Calculated properties

[DFT-HSE06] AlCrNbO6 [P4_2nm, tetragonal]: size of the largest magnetic moment inside any chromium atomic sphere = 1.73 Bohr magnetons
[DFT-HSE06] SrZnF5 [C2/c, monoclinic]: size of the largest magnetic moment inside any zinc atomic sphere = 0.34 Bohr magnetons, size of the largest magnetic moment inside any fluorine atomic sphere = 0.20 Bohr magnetons
[DFT-HSE06] TlAg2MoBr8 [P-1, triclinic]: size of the largest magnetic moment inside any molybdenum atomic sphere = 2.22 Bohr magnetons
[DFT-HSE06] Cs2SrCo3F12 [C2/m, monoclinic]: size of the largest magnetic moment inside any cobalt atomic sphere = 3.16 Bohr magnetons, size of the largest magnetic moment inside any fluorine atomic sphere = 0.14 Bohr magnetons
[DFT-HSE06] C8H18Cu3N12O6S2 [P-1, triclinic]: size of the largest magnetic moment inside any copper atomic sphere = 0.71 Bohr magnetons
[DFT-HSE06] PbMn(SO4)2 [P43212]: size of the largest magnetic moment inside any manganese atomic sphere = 4.31 Bohr magnetons
[DFT-HSE06] MgNiF4 [Cmmm, orthorhombic]: size of the largest magnetic moment inside any nickel atomic sphere = 1.77 Bohr magnetons
[DFT-HSE06] CuPdBr4 [C2/m, monoclinic]: size of the largest magnetic moment inside any copper atomic sphere = 0.55 Bohr magnetons, size of the largest magnetic moment inside any bromine atomic sphere = 0.15 Bohr magnetons
[DFT-HSE06] Sr3Cu2O7 [I4/mmm, tetragonal]: size of the largest magnetic moment inside any copper atomic sphere = 0.21 Bohr magnetons
[DFT-HSE06] Cu6MgOF11 [P1]: size of the largest magnetic moment inside any copper atomic sphere = 0.80 Bohr magnetons, size of the largest magnetic moment inside any oxygen atomic sphere = 0.25 Bohr magnetons
[DFT-HSE06] TlVCl3 [P63/mmc]: size of the largest magnetic moment inside any vanadium atomic sphere = 2.42 Bohr magnetons
[DFT-HSE06] BaFe(PO4)2 [C2/m]: size of the largest magnetic moment inside any iron atomic sphere = 3.68 Bohr magnetons
[DFT-HSE06] Ba2NiWO6 [Fm-3m]: size of the largest magnetic moment inside any nickel atomic sphere = 1.75 Bohr magnetons; vs lab value: ordered moment 2.3 μB (perovskite, for Ni, neutron diffraction)
[DFT-HSE06] CeCoCr2O8 [Cm, monoclinic]: size of the largest magnetic moment inside any cobalt atomic sphere = 2.54 Bohr magnetons, size of the largest magnetic moment inside any cerium atomic sphere = 0.93 Bohr magnetons, size of the largest magnetic moment inside any chromium atomic sphere = 0.72 Bohr magnetons
[DFT-HSE06] Tl3WBr2Cl6 [P-1, triclinic]: size of the largest magnetic moment inside any tungsten atomic sphere = 0.60 Bohr magnetons
[DFT-HSE06] K2CoSi3O8 [P1, triclinic]: size of the largest magnetic moment inside any cobalt atomic sphere = 2.52 Bohr magnetons
[DFT-HSE06] Ba2RhN2 [I4/mmm]: size of the largest magnetic moment inside any rhodium atomic sphere = 0.42 Bohr magnetons, size of the largest magnetic moment inside any nitrogen atomic sphere = 0.13 Bohr magnetons
[DFT-HSE06] Rb2TlVOF5 [I4mm, tetragonal]: size of the largest magnetic moment inside any vanadium atomic sphere = 0.74 Bohr magnetons
[DFT-HSE06] Ag(O2)2F [C2/m, monoclinic]: size of the largest magnetic moment inside any oxygen atomic sphere = 0.55 Bohr magnetons
[DFT-HSE06] RbLa9Ir4O24 [I4/m, tetragonal]: size of the largest magnetic moment inside any iridium atomic sphere = 0.87 Bohr magnetons, size of the largest magnetic moment inside any oxygen atomic sphere = 0.22 Bohr magnetons
[DFT-HSE06] Ba2ZrWO6 [I4/mmm, tetragonal]: size of the largest magnetic moment inside any tungsten atomic sphere = 0.83 Bohr magnetons
[DFT-HSE06] ZrP5 [P2_1/m, monoclinic]: size of the largest magnetic moment inside any zirconium atomic sphere = 0.25 Bohr magnetons
[DFT-HSE06] CuFe(NO)(CN)5 [I4mm]: size of the largest magnetic moment inside any copper atomic sphere = 0.79 Bohr magnetons
[DFT-HSE06] Cs2MgMnH6 [P-3m1, trigonal]: size of the largest magnetic moment inside any manganese atomic sphere = 0.81 Bohr magnetons
[DFT-HSE06] Cu8O7 [Cm]: size of the largest magnetic moment inside any copper atomic sphere = 0.71 Bohr magnetons, size of the largest magnetic moment inside any oxygen atomic sphere = 0.40 Bohr magnetons
[DFT-HSE06] Ba2CaF8 [Cm, monoclinic]: size of the largest magnetic moment inside any fluorine atomic sphere = 0.56 Bohr magnetons
[DFT-HSE06] MnSc3O7 [P2_1, monoclinic]: size of the largest magnetic moment inside any manganese atomic sphere = 2.58 Bohr magnetons, size of the largest magnetic moment inside any oxygen atomic sphere = 0.51 Bohr magnetons
[DFT-HSE06] Li2CrO2F [P-3m1]: size of the largest magnetic moment inside any chromium atomic sphere = 2.44 Bohr magnetons
[DFT-HSE06] SrMo2(PO4)3 [P-1, triclinic]: size of the largest magnetic moment inside any molybdenum atomic sphere = 1.75 Bohr magnetons
[DFT-HSE06] Tl2HgMnBr6 [P-1, triclinic]: size of the largest magnetic moment inside any manganese atomic sphere = 4.50 Bohr magnetons
[DFT-HSE06] BaNi(SeO3)2 [C2/c, monoclinic]: size of the largest magnetic moment inside any nickel atomic sphere = 1.67 Bohr magnetons
[DFT-HSE06] BeFe2PaO6 [P1, triclinic]: size of the largest magnetic moment inside any iron atomic sphere = 3.92 Bohr magnetons, size of the largest magnetic moment inside any oxygen atomic sphere = 0.12 Bohr magnetons